First-principles data

## CaPdAu2 [P4/mmm]
r²SCAN results
nearest neighbours (Au–Au): 2.96 Å
nearest neighbours (Ca–Pd): 2.96 Å

## Sr2Ag(AsO4)2 [C2/m]
r²SCAN results
nearest neighbours (As–O): 1.67 Å
nearest neighbours (Ag–O): 2.13 Å
nearest neighbours (Sr–O): 2.49 Å

## MgHfZr2 [R-3m]
r²SCAN results
nearest neighbours (Hf–Zr): 3.13 Å
nearest neighbours (Mg–Mg): 3.19 Å

## ScZrGa4 [Imm2]
r²SCAN results
nearest neighbours (Ga–Ga): 2.50 Å
nearest neighbours (Sc–Ga): 2.88 Å
nearest neighbours (Zr–Ga): 2.92 Å

## CsHg2InCl8 [P-1]
r²SCAN+rVV10 results
nearest neighbours (Hg–Cl): 2.36 Å
nearest neighbours (In–Cl): 2.44 Å
nearest neighbours (Cs–Cl): 3.41 Å

## KReCl6 [F-43m]
r²SCAN+rVV10 results
nearest neighbours (Re–Cl): 2.32 Å
nearest neighbours (K–Cl): 3.39 Å

## C32H22F10N2O6 [P-1]
r²SCAN+rVV10 results
nearest neighbours (H–O): 0.99 Å
nearest neighbours (H–N): 1.03 Å
nearest neighbours (C–H): 1.08 Å
nearest neighbours (C–O): 1.22 Å
nearest neighbours (C–F): 1.32 Å
nearest neighbours (C–C): 1.38 Å

## V5MoRu2 [I4/mmm]
r²SCAN results
nearest neighbours (V–Mo): 2.60 Å
nearest neighbours (V–Ru): 2.60 Å
nearest neighbours (V–V): 2.60 Å

## FeIr2Pt [I-4m2]
r²SCAN results
nearest neighbours (Fe–Ir): 2.71 Å
nearest neighbours (Fe–Pt): 2.71 Å
nearest neighbours (Ir–Ir): 2.71 Å

## Hf2Cu2Be15 [R-3m]
r²SCAN results
nearest neighbours (Be–Be): 2.16 Å
nearest neighbours (Cu–Be): 2.29 Å
nearest neighbours (Hf–Cu): 2.65 Å

## Cs3PbZn2F9 [P-3m1]
r²SCAN results
nearest neighbours (Zn–F): 2.04 Å
nearest neighbours (Pb–F): 2.44 Å
nearest neighbours (Cs–F): 3.06 Å

## La2SnO2S3 [Pnma]
r²SCAN results
nearest neighbours (Sn–S): 2.36 Å
nearest neighbours (La–O): 2.40 Å

## Fr2K3H5 [C2/m]
r²SCAN+rVV10 results
nearest neighbours (K–H): 2.63 Å
nearest neighbours (Fr–H): 3.17 Å

## CaCo2(PO4)2 [P-1]
r²SCAN+U results
nearest neighbours (P–O): 1.51 Å
nearest neighbours (Co–O): 1.94 Å
nearest neighbours (Ca–O): 2.33 Å

## spinel MgAl2S4
r²SCAN results
nearest neighbours (Mg–S): 2.41 Å
nearest neighbours (Al–S): 2.43 Å

## BaYBr4 [C2/c]
r²SCAN+rVV10 results
nearest neighbours (Y–Br): 3.01 Å
nearest neighbours (Ba–Br): 3.28 Å

## Na3Sr3SbP2 [P-62m]
r²SCAN+rVV10 results
nearest neighbours (Na–P): 2.96 Å
nearest neighbours (Na–Sb): 3.04 Å
nearest neighbours (Sr–P): 3.26 Å

## Ag2Mg(CO3)2 [C2/m]
r²SCAN results
nearest neighbours (C–O): 1.27 Å
nearest neighbours (Mg–O): 2.06 Å
nearest neighbours (Ag–O): 2.53 Å

## Ca5Mg4Rh4 [I4/m]
r²SCAN results
nearest neighbours (Mg–Rh): 2.66 Å
nearest neighbours (Ca–Rh): 3.02 Å

## TaVFe [Imma]
r²SCAN results
nearest neighbours (Fe–Fe): 2.46 Å
nearest neighbours (V–Fe): 2.46 Å
nearest neighbours (Ta–Fe): 2.88 Å

## Tb2CoGa8 [P4/mmm]
r²SCAN results
nearest neighbours (Co–Ga): 2.46 Å
nearest neighbours (Ga–Ga): 2.54 Å
nearest neighbours (Tb–Ga): 2.97 Å

## CaV2(PO4)2 [C2/c]
r²SCAN+U results
nearest neighbours (P–O): 1.52 Å
nearest neighbours (V–O): 2.08 Å
nearest neighbours (Ca–O): 2.29 Å

## KZnBP2O8 [C2/c]
r²SCAN results
nearest neighbours (B–O): 1.45 Å
nearest neighbours (P–O): 1.51 Å
nearest neighbours (Zn–O): 1.92 Å
nearest neighbours (K–O): 2.76 Å

## Rb3K(CO3)2 [P-3m1]
r²SCAN results
nearest neighbours (C–O): 1.29 Å
nearest neighbours (K–O): 2.68 Å
nearest neighbours (Rb–O): 2.84 Å